r2SCAN + spin-orbit coupling run on InF (indium monofluoride) in P4/nmm (remark: The undoped crystal's own electrons and holes change the coefficient by 10 μV/K or more up to 10²¹ per cm³ at 300 K, up to 10²¹ at 600 K and up to 10²¹ at 900 K, and the second set's often at heavier doping and lower temperature too. Those values, of which some even have their sign reversed, hang on the overlap, and on giving electrons and holes the same relaxation time. r2SCAN can close a real gap. HSE06 gives these bands no gap) finished: undoped Seebeck coefficient (a, 300 K) = -11 μV/K, undoped Seebeck coefficient (a, 600 K) = -21 μV/K, undoped Seebeck coefficient (a, 900 K) = -31 μV/K, undoped Seebeck coefficient (c, 300 K) = 4 μV/K, undoped Seebeck coefficient (c, 600 K) = 9 μV/K, undoped Seebeck coefficient (c, 900 K) = 13 μV/K
HSE06 + spin-orbit coupling run on Ba3In2O5Se in P4/mmm finished: undoped Seebeck coefficient (a, 900 K) = -450 μV/K, undoped Seebeck coefficient (c, 900 K) = -817 μV/K
r2SCAN + spin-orbit coupling run on PdPtS2 in Pmmm (remark: The undoped crystal's own electrons and holes change the coefficient by 10 μV/K or more up to 10¹⁹ per cm³ at 300 K, up to 10²⁰ at 600 K and up to 10²⁰ at 900 K, and the second set's often at heavier doping and lower temperature too. Those values hang on the gap, and on giving electrons and holes the same relaxation time. r2SCAN usually makes a gap too narrow. HSE06 gives these bands a gap of 0.96 eV) finished: undoped Seebeck coefficient (300 K) = 62 μV/K, undoped Seebeck coefficient (600 K) = 29 μV/K, undoped Seebeck coefficient (900 K) = 3 μV/K
r2SCAN + spin-orbit coupling run on LaCoAl4 in Pmma (remark: The undoped crystal's own electrons and holes change the coefficient by 10 μV/K or more up to 10²⁰ per cm³ at 300 K, up to 10²¹ at 600 K and up to 10²¹ at 900 K, and the second set's often at heavier doping and lower temperature too. Those values, of which some even have their sign reversed, hang on the overlap, and on giving electrons and holes the same relaxation time. HSE06 gives these bands no gap) finished: undoped Seebeck coefficient (a, 300 K) = -8 μV/K, undoped Seebeck coefficient (a, 600 K) = -22 μV/K, undoped Seebeck coefficient (a, 900 K) = -27 μV/K, undoped Seebeck coefficient (b, 300 K) = 3 μV/K, undoped Seebeck coefficient (b, 600 K) = 2 μV/K, undoped Seebeck coefficient (b, 900 K) = 4 μV/K
r2SCAN + spin-orbit coupling run on TlI-type tin(II) sulfide (remark: The undoped crystal's own electrons and holes change the coefficient by 10 μV/K or more up to 10¹⁸ per cm³ at 600 K and up to 10¹⁹ at 900 K, and the second set's often at heavier doping and lower temperature too. Those values hang on the gap, and on giving electrons and holes the same relaxation time. r2SCAN usually makes a gap too narrow. HSE06 gives these bands a gap of 0.55 eV) finished: undoped Seebeck coefficient (a, 300 K) = 454 μV/K, undoped Seebeck coefficient (a, 600 K) = 278 μV/K, undoped Seebeck coefficient (a, 900 K) = 211 μV/K, undoped Seebeck coefficient (b, 300 K) = -561 μV/K, undoped Seebeck coefficient (b, 600 K) = -379 μV/K, undoped Seebeck coefficient (b, 900 K) = -317 μV/K
r2SCAN + spin-orbit coupling run on AgIn(SeO4)2 in C2/m (remark: The undoped crystal's own electrons and holes change the coefficient by 10 μV/K or more up to 10¹⁸ per cm³ at 900 K, and the second set's often at heavier doping and lower temperature too. Those values hang on the gap, and on giving electrons and holes the same relaxation time. r2SCAN usually makes a gap too narrow. HSE06 gives these bands a gap of 2.76 eV; The holes are so heavy that they may hop rather than move in bands, which the calculation assumes) finished: undoped Seebeck coefficient (900 K) = -757 μV/K
r2SCAN + spin-orbit coupling run on Ag9BS6 in P1 (remark: The undoped crystal's own electrons and holes change the coefficient by 10 μV/K or more up to 10¹⁸ per cm³ at 600 K and up to 10¹⁹ at 900 K, and the second set's often at heavier doping and lower temperature too. Those values, of which some even have their sign reversed, hang on the gap, and on giving electrons and holes the same relaxation time. r2SCAN usually makes a gap too narrow. HSE06 gives these bands a gap of 1.17 eV) finished: undoped Seebeck coefficient (best conducting, 600 K) = -460 μV/K, undoped Seebeck coefficient (best conducting, 900 K) = -311 μV/K, undoped Seebeck coefficient (second, 600 K) = -394 μV/K, undoped Seebeck coefficient (second, 900 K) = -288 μV/K, undoped Seebeck coefficient (third, 600 K) = -450 μV/K, undoped Seebeck coefficient (third, 900 K) = -301 μV/K
r2SCAN + spin-orbit coupling run on ZnInGaO4 in Cmcm finished: undoped Seebeck coefficient (a, 900 K) = -442 μV/K, undoped Seebeck coefficient (b, 900 K) = -900 μV/K, undoped Seebeck coefficient (c, 900 K) = -846 μV/K